Task: estimate the DFT (r2SCAN) result for 24R-silicon carbide (space group R3m).
Answer: unit-cell volume (hexagonal axes) 495.8 Å³ and number of atoms in the cell 48